First-principles data

HSE06 gives SiGeS2Se2 (space group P1) a unit cell volume of 154.2 Å³ and a number of formula units Z of 1.
GFN1-xTB (tight binding) gives AlB3N2P2 (space group Cm) a unit cell volume of 167.8 Å³ and a number of formula units Z of 2.